| Formula | Space group | Method | Result |
|---|---|---|---|
| Ga4Ir3NiLa2 | P-4m2 | DFT (r2SCAN) | reflection dip wavelength λ_dip 620 nm; reflectivity at the dip 51 % |
| InNF | C2/m | r2SCAN+rVV10 | shortest N–N distance 1.09 Å; shortest In–F distance 2.28 Å |